a (130)-oriented FeCsSe$_{2}$ surface (space group C2/c) was studied in r2SCAN+rVV10, where its surface energy equals 0.29 J/m². Within r2SCAN+rVV10, the (101) surface of YCoWO6 (space group Pna21) (no spin) (remark: may be polar) is found to have a surface energy of 1.90 J/m².